Simulation summary

* ordered Hg₀.₅Zn₀.₅Te in P3m1: PBEsol unit cell volume 127.5 Å³, number of atoms in the cell 4
* NaHF₂ (sodium bifluoride) in I4/mcm: r2SCAN unit cell volume (16 atoms) 152.3 Å³
* titanium zinc indium carbide (Ti₄ZnInC₂) in P-6m2: HSE03 unit cell volume 114.5 Å³, number of atoms in the cell 8
* Cs2NaGaH6 in Fm-3m: PBEsol unit cell volume (40 atoms) 605.9 Å³